Computed values

Hg3FrF9 [P6/mmm]
functional: r2SCAN meta-GGA
Hg 5d orbital occupancy per atom: 9.6
centroid of the occupied Hg 5d PDOS (EF = 0): -4.78 eV
F 2p orbital occupancy per atom: 5.7
centroid of the occupied F 2p PDOS (EF = 0): -2.76 eV

PuCaNaCl6 [P-31c]
functional: r²SCAN+U
Pu 6d orbital occupancy per atom: 1.8
Pu 5f orbital occupancy per atom: 5.2
DOS-weighted average of E − E_VBM over occupied Pu 5f states: -0.56 eV
Cl 3p orbital occupancy per atom: 5.5
DOS-weighted average of E − E_VBM over occupied Cl 3p states: -2.73 eV

C4H9NO3 [P2_12_12_1]
functional: r²SCAN+rVV10
N 2p orbital occupancy per atom: 3.9
DOS-weighted average of E − E_VBM over occupied N 2p states: -6.83 eV

C4H4N6S2 [C2/c]
functional: r²SCAN+rVV10
C 2p orbital occupancy per atom: 2.3
DOS-weighted average of E − E_VBM over occupied C 2p states: -4.89 eV
H 1s orbital occupancy per atom: 0.6
DOS-weighted average of E − E_VBM over occupied H 1s states: -7.23 eV
N 2p orbital occupancy per atom: 3.5
DOS-weighted average of E − E_VBM over occupied N 2p states: -4.21 eV

MnCoIr2 [I-4m2]
functional: r2SCAN meta-GGA
Mn 3d orbital occupancy per atom: 5.6
centroid of the occupied Mn 3d PDOS (EF = 0): -3.00 eV
Co 3d orbital occupancy per atom: 7.7
centroid of the occupied Co 3d PDOS (EF = 0): -2.66 eV
Ir 5d orbital occupancy per atom: 8.0
centroid of the occupied Ir 5d PDOS (EF = 0): -3.64 eV

CuAg2SbSe4 [I-42m]
functional: r²SCAN+rVV10
Ag 4d orbital occupancy per atom: 9.8
centroid of the occupied Ag 4d PDOS (EF = 0): -3.82 eV
Cu 3d orbital occupancy per atom: 9.7
centroid of the occupied Cu 3d PDOS (EF = 0): -2.19 eV
Sb 5s orbital occupancy per atom: 1.6
centroid of the occupied Sb 5s PDOS (EF = 0): -10.67 eV

IrV [Cmmm]
functional: r2SCAN meta-GGA
V 3d orbital occupancy per atom: 3.9
centroid of the occupied V 3d PDOS (EF = 0): -2.40 eV
Ir 5d orbital occupancy per atom: 7.9
centroid of the occupied Ir 5d PDOS (EF = 0): -3.74 eV

Ni2Hf3Si3 [Cmcm]
functional: r2SCAN meta-GGA
Hf 5d orbital occupancy per atom: 3.2
centroid of the occupied Hf 5d PDOS (EF = 0): -2.54 eV
Ni 3d orbital occupancy per atom: 8.9
centroid of the occupied Ni 3d PDOS (EF = 0): -2.55 eV
Si 3p orbital occupancy per atom: 3.1
centroid of the occupied Si 3p PDOS (EF = 0): -3.77 eV

GaLa7Cl12 [R-3]
functional: r²SCAN+rVV10
Ga 4p orbital occupancy per atom: 2.3
DOS-weighted average of E − E_VBM over occupied Ga 4p states: -1.22 eV
Cl 3p orbital occupancy per atom: 5.4
DOS-weighted average of E − E_VBM over occupied Cl 3p states: -5.66 eV

Al5NiMn4 [P4/mmm]
functional: r2SCAN meta-GGA
Mn 3d orbital occupancy per atom: 5.8
centroid of the occupied Mn 3d PDOS (EF = 0): -2.38 eV
Ni 3d orbital occupancy per atom: 9.0
centroid of the occupied Ni 3d PDOS (EF = 0): -2.49 eV
Al 3p orbital occupancy per atom: 2.5
centroid of the occupied Al 3p PDOS (EF = 0): -3.89 eV

SrLa4In5 [P4/mmm]
functional: r2SCAN meta-GGA
In 5p orbital occupancy per atom: 2.1
centroid of the occupied In 5p PDOS (EF = 0): -1.46 eV

PdMg3Ca [Cmmm]
functional: r2SCAN meta-GGA
Pd 4d orbital occupancy per atom: 9.7
centroid of the occupied Pd 4d PDOS (EF = 0): -3.22 eV

Lu2Co7 [R-3m]
functional: r2SCAN meta-GGA
Lu 5d orbital occupancy per atom: 2.4
centroid of the occupied Lu 5d PDOS (EF = 0): -2.81 eV
Lu 4f orbital occupancy per atom: 14
centroid of the occupied Lu 4f PDOS (EF = 0): -4.53 eV
Co 3d orbital occupancy per atom: 7.7
centroid of the occupied Co 3d PDOS (EF = 0): -2.74 eV

Cu2Mn3TiP6O24 [P1]
functional: r²SCAN+U
P 3p orbital occupancy per atom: 1.0
DOS-weighted average of E − E_VBM over occupied P 3p states: -5.74 eV
O 2p orbital occupancy per atom: 5.0
DOS-weighted average of E − E_VBM over occupied O 2p states: -3.56 eV

Cr2ScGeS6 [R3]
functional: r2SCAN meta-GGA
Sc 3d orbital occupancy per atom: 1.6
Cr 3d orbital occupancy per atom: 4.7
centroid of the occupied Cr 3d PDOS (EF = 0): -3.15 eV
Ge 4s orbital occupancy per atom: 1.6
centroid of the occupied Ge 4s PDOS (EF = 0): -8.22 eV
Ge 4p orbital occupancy per atom: 2.0

ReU2Si3 [P6_3/mmc]
functional: r2SCAN meta-GGA
Si 3p orbital occupancy per atom: 2.5
centroid of the occupied Si 3p PDOS (EF = 0): -4.06 eV